DFT results

compound, space group, method, result
MnPtHfO6, P42nm, r²SCAN+U shifted to the HSE06 gap, long-wavelength index of refraction 2.54; electronic dielectric constant 6.43; refractive index at 589 nm 2.72; long-wavelength Δn 0.137; 589 nm birefringence 0.139; photon energy at which the direct absorption coefficient reaches 1 μm⁻¹ 2.49 eV
C6H6ClN, Pnma, r²SCAN+rVV10 shifted to the HSE06 gap, long-wavelength index of refraction 1.84; electronic dielectric constant 3.39; refractive index at 589 nm 1.90; long-wavelength Δn 0.089; 589 nm birefringence 0.099; Abbe value 19
W2AlKO8, P-3m1, r²SCAN shifted to the HSE06 gap, long-wavelength index of refraction 1.78; electronic dielectric constant 3.18; refractive index at 589 nm 1.81; long-wavelength Δn 0.047; 589 nm birefringence 0.050; Abbe value 40
PaCsN2, R-3m, r²SCAN shifted to the HSE06 gap, long-wavelength index of refraction 2.45; electronic dielectric constant 6.00; refractive index at 589 nm 2.60; long-wavelength Δn 0.238; 589 nm birefringence 0.273; photon energy at which the direct absorption coefficient reaches 1 μm⁻¹ 2.80 eV
Cm2SeCl4, C2/c, r²SCAN+rVV10 shifted to the HSE06 gap, long-wavelength index of refraction 2.10; electronic dielectric constant 4.42; refractive index at 589 nm 2.16; long-wavelength Δn 0.074; 589 nm birefringence 0.086; Abbe value 26
Zr2WO12P2, Pbcn, r²SCAN shifted to the HSE06 gap, long-wavelength index of refraction 1.74; electronic dielectric constant 3.01; refractive index at 589 nm 1.76; long-wavelength Δn 0.005; 589 nm birefringence 0.006; Abbe value 37
Be3ZnCsF9, P-6c2, r²SCAN shifted to the HSE06 gap, long-wavelength index of refraction 1.38; electronic dielectric constant 1.91; refractive index at 589 nm 1.39; long-wavelength Δn 0.002; 589 nm birefringence 0.003; Abbe value 120
Np2CeK3S6, C2/m, r²SCAN+rVV10 shifted to the HSE06 gap, long-wavelength index of refraction 2.29; electronic dielectric constant 5.26; refractive index at 589 nm 2.74; long-wavelength Δn 0.339; 589 nm birefringence 0.845; photon energy at which the direct absorption coefficient reaches 1 μm⁻¹ 2.13 eV
Cs2AsH, Cmcm, r²SCAN+rVV10 shifted to the HSE06 gap, long-wavelength index of refraction 2.02; electronic dielectric constant 4.08; refractive index at 589 nm 2.37; long-wavelength Δn 0.134; 589 nm birefringence 0.388; photon energy at which the direct absorption coefficient reaches 1 μm⁻¹ 2.20 eV
YCeLiS4, Imma, r²SCAN+rVV10 shifted to the HSE06 gap, long-wavelength index of refraction 2.37; electronic dielectric constant 5.61; refractive index at 589 nm 2.63; long-wavelength Δn 0.100; 589 nm birefringence 0.154; photon energy at which the direct absorption coefficient reaches 1 μm⁻¹ 2.45 eV
InYPbCl6, P-31c, r²SCAN+rVV10 shifted to the HSE06 gap, long-wavelength index of refraction 1.90; electronic dielectric constant 3.63; refractive index at 589 nm 1.97; long-wavelength Δn 0.049; 589 nm birefringence 0.052; Abbe value 20
SrFe3P4O14, P21/c, r²SCAN+U shifted to the HSE06 gap, long-wavelength index of refraction 1.70; electronic dielectric constant 2.90; refractive index at 589 nm 1.72; long-wavelength Δn 0.016; 589 nm birefringence 0.016; Abbe value 59
PdMnLi4O6, C2, r²SCAN+U shifted to the HSE06 gap, long-wavelength index of refraction 2.32; electronic dielectric constant 5.39; refractive index at 589 nm 2.44; long-wavelength Δn 0.184; 589 nm birefringence 0.220; Abbe value 14
ThCe2Sr3N6, C2/m, r²SCAN shifted to the HSE06 gap, long-wavelength index of refraction 2.68; electronic dielectric constant 7.18; refractive index at 589 nm 3.32; long-wavelength Δn 0.221; 589 nm birefringence 0.615; photon energy at which the direct absorption coefficient reaches 1 μm⁻¹ 2.09 eV
RbSbBrF3, P-1, r²SCAN shifted to the HSE06 gap, long-wavelength index of refraction 1.75; electronic dielectric constant 3.08; refractive index at 589 nm 1.80; long-wavelength Δn 0.161; 589 nm birefringence 0.189; Abbe value 24
Nb2Y5O12, C2/m, r²SCAN shifted to the HSE06 gap, long-wavelength index of refraction 2.21; electronic dielectric constant 4.88; long-wavelength Δn 0.420; 589 nm birefringence 1.650; photon energy at which the direct absorption coefficient reaches 1 μm⁻¹ 1.74 eV; calculated energy difference ΔE (absorption onset minus band gap) 0.01 eV